Calculated properties

Compound & Space group & Theory & Result \\
\hline
tetragonal Au$_4$Pb & I4/mmm & PBEsol & unit-cell volume 234.0 Å³; number of formula units Z 2 \\
Ti3SbN & Cmcm & r²SCAN & unit-cell volume (Z = 4) 296.8 Å³ \\
tetragonal F$_9$K$_3$Mn$_2$Zn & P4/mmm & PBE+U & unit-cell volume 225.8 Å³; number of formula units Z 1 \\
orthorhombic AgAl$_2$F$_8$K & Cmmm & PBEsol & unit-cell volume 302.5 Å³; number of formula units Z 2; volume per atom 12.61 Å³ \\
monoclinic N$_2$TeZr$_2$ & C2/c & r²SCAN & unit-cell volume 382.0 Å³; number of formula units Z 4; volume per atom 19.10 Å³ \\
monoclinic F$_5$FeMn & C2 & r2SCAN+U & unit-cell volume 347.2 Å³; number of atoms in the cell 28 \\
Pb4ZrTi3O12 & I4mm & r²SCAN & unit-cell volume (40 atoms) 536.8 Å³; volume per atom 13.42 Å³ \\
orthorhombic AlCo$_3$Mn$_2$ & Cmmm & MACE-MPA-0 (machine-learned potential) & unit-cell volume 141.6 Å³; number of atoms in the cell 12; volume per atom 11.80 Å³ \\
tetragonal CoPd$_5$Si$_3$ & I$\bar{4}$m2 & HISS & unit-cell volume (18 atoms) 259.2 Å³; volume per atom 14.40 Å³ \\
ScHfRh2 & Fm-3m & TM & unit-cell volume 268.1 Å³; number of formula units Z 4 \\
cubic GaMnPt$_2$ & Fm$\bar{3}$m & r²SCAN & unit-cell volume (16 atoms) 236.9 Å³; volume per atom 14.81 Å³ \\
monoclinic Cu$_4$O$_6$PbSr & C2/m & MACE-MPA-0 (machine-learned potential) & unit-cell volume 333.3 Å³; number of formula units Z 2 \\